We ran vdW-DF3-opt2 on PdAg₃ [P6₃/mmc] and found that its volume of the conventional unit cell is 132.6 Å³ and its number of atoms in the cell is 8.

We ran DFT (PBEsol) on GdN [Fm3̄m] and found that its conventional cell volume is 119.4 Å³ and its number of formula units Z is 4.

We ran MACE-MPA-0 (machine-learned potential) on MoAgNi₂ [Pmm2] and found that its conventional cell volume is 54.79 Å³ and its number of atoms in the cell is 4.

We ran PET-MAD-S 1.6 (machine-learned potential) on Mg3ZnO4 [Cmmm] and found that its unit cell volume is 150.1 Å³ and its number of formula units Z is 2.

When zinc-blende GaSb [F4̄3m] is calculated with DFT-LDA, the conventional cell volume (8 atoms) is 225.1 Å³ and the volume per atom is 28.14 Å³.

We ran GFN1-xTB (tight binding) on CGe₁₄Si [P3m1] and found that its unit cell volume is 363.4 Å³ and its number of atoms in the cell is 16.

We ran r²SCAN+rVV10 on perovskite CsCaH₃ and found that its unit cell volume is 95.65 Å³ and its number of atoms in the cell is 5.

When In₃GaAlN₅ [R3m] is calculated with r2SCAN meta-GGA, the conventional cell volume (hexagonal axes, 30 atoms) is 411.2 Å³.

We ran r²SCAN+rVV10 on RbAg₂Sc₃Te₆ [C2/m] and found that its volume of the conventional unit cell (24 atoms) is 738.7 Å³.

When VF₃ [R3̄c] is calculated with r²SCAN+U+rVV10, the unit-cell volume (hexagonal axes) is 285.8 Å³ and the number of formula units Z is 6.

When SbInO3 [R3c] is calculated with DFT (PBEsol), the cell volume V (hexagonal axes) is 447.3 Å³ and the number of formula units Z is 6.

We ran PET-OMat-S (machine-learned potential) on Hg₃Sb₂ [Pn3̄m] and found that its unit cell volume (10 atoms) is 325.9 Å³.